First-principles data

According to DFT (r2SCAN), skutterudite Ir₂Sn₃Se₃ has an average electron effective mass of 0.36 mₑ.
According to DFT-PBEsol, PbGe4O9 [C2] (+3.6% uniaxial strain along [100]) has an average electron effective mass of 1.46 mₑ.
According to DFT-PBEsol, the cesium lead bismuth fluoride CsPbBiF₆ [P312] has an average electron effective mass of 0.80 mₑ.
At the DFT (r2SCAN) level, the bismuth zinc oxide BiZnO₃ [R3] shows an average electron effective mass of 1.20 mₑ.
According to DFT-PBEsol, the potassium calcium manganese telluride K₂CaMn₂Te₄ [Cm] has an average electron effective mass of 3.71 mₑ.
At the r2SCAN+rVV10 level, the rubidium copper chloride Rb₂CuCl₇ [I4/mmm] shows an average electron effective mass of 0.54 mₑ.
According to r2SCAN+rVV10, Fr2In2As2O [C2/m] has an average electron effective mass of 0.16 mₑ.
At the r2SCAN+rVV10 level, the cesium thallium actinium chloride CsTl₂AcCl₆ [R3] shows an average electron effective mass of 1.30 mₑ.
According to SCAN, the silver aluminum titanium selenide AgAlTiSe₄ [I4̄] has an average electron effective mass of 1.01 mₑ.
According to r2SCAN+rVV10, the cesium potassium platinum selenide CsKPtSe₂ [Imm2] has an average electron effective mass of 0.78 mₑ.
At the r2SCAN+rVV10 level, C2H3N5O2 [P212121] shows an average electron effective mass of 11.00 mₑ.
According to DFT (r2SCAN), the cesium lithium plutonium oxide Cs₂Li₂PuO₄ [C2/m] has an average electron effective mass of 38.00 mₑ.